DFT results

Calculations on Sr₆YAl(BO₃)₆ in No. 148 with r²SCAN yield a constant-volume temperature coefficient of the bandgap at 300 K of -1.21 meV/K, a zero-point vibrational correction to the bandgap without lattice expansion of -817 meV and a phonon-induced band gap shift at 300 K (fixed lattice, including zero-point motion) of -1034 meV.

With r²SCAN, we obtain for Hf7ZrO16 in P1 a dE_g/dT at 300 K of -0.77 meV/K, a zero-point renormalisation (ZPR) of E_g of -552 meV, a ΔE_g at 300 K relative to the static-lattice gap of -672 meV, a temperature-induced bandgap shift from 0 K to 300 K of -120 meV and an orientationally averaged clamped-ion permittivity of 4.70.

With r²SCAN, we obtain for Ag₂O₃ in No. 43 a constant-volume temperature coefficient of the bandgap at 300 K of -0.25 meV/K, a zero-point vibrational correction to the bandgap without lattice expansion of -70 meV and a phonon-induced band gap shift at 300 K (fixed lattice, including zero-point motion) of -117 meV.

Calculations on ordered ZnSe₀.₅S₀.₅ in No. 160 with r²SCAN yield a constant-volume temperature coefficient of the bandgap at 300 K of -0.42 meV/K, a zero-point vibrational correction to the bandgap without lattice expansion of -81 meV and a phonon-induced band gap shift at 300 K (fixed lattice, including zero-point motion) of -170 meV.

With r²SCAN, we obtain for rhombohedral perovskite BiAlO₃ a dE_g/dT at 300 K of -0.64 meV/K, a zero-point renormalisation (ZPR) of E_g of -376 meV, a ΔE_g at 300 K relative to the static-lattice gap of -490 meV, a temperature-induced bandgap shift from 0 K to 300 K of -114 meV and an orientationally averaged clamped-ion permittivity of 5.40.

With r²SCAN, we obtain for B4C in Cm a constant-volume temperature coefficient of the bandgap at 300 K of -0.21 meV/K, a zero-point vibrational correction to the bandgap without lattice expansion of -215 meV and a phonon-induced band gap shift at 300 K (fixed lattice, including zero-point motion) of -240 meV.

With r²SCAN, we obtain for ordered W₀.₂₅Mo₀.₇₅Se₂ in No. 187 a constant-volume temperature coefficient of the bandgap at 300 K of -0.18 meV/K, a zero-point vibrational correction to the bandgap without lattice expansion of -30 meV and a phonon-induced band gap shift at 300 K (fixed lattice, including zero-point motion) of -66 meV.

With r²SCAN, we obtain for GeSi3O8 in P3221 a constant-volume temperature coefficient of the bandgap at 300 K of -1.01 meV/K, a zero-point vibrational correction to the bandgap without lattice expansion of -736 meV and a phonon-induced band gap shift at 300 K (fixed lattice, including zero-point motion) of -919 meV.

As measured, ZrSiO4 (I41/amd) has an electronic permittivity of 3.84 (zircon, at optical frequencies, approximate). Calculations on ZrSiO₄ in No. 141 with r²SCAN yield a dE_g/dT at 300 K of -0.60 meV/K, a zero-point renormalisation (ZPR) of E_g of -666 meV, a ΔE_g at 300 K relative to the static-lattice gap of -747 meV, a temperature-induced bandgap shift from 0 K to 300 K of -81 meV and an orientationally averaged clamped-ion permittivity of 3.90.

Calculations on Cu₂ZnSiTe₂S₂ in No. 5 with r²SCAN yield a dE_g/dT at 300 K of -0.34 meV/K, a zero-point renormalisation (ZPR) of E_g of -75 meV, a ΔE_g at 300 K relative to the static-lattice gap of -137 meV, a temperature-induced bandgap shift from 0 K to 300 K of -62 meV and an orientationally averaged clamped-ion permittivity of 8.80.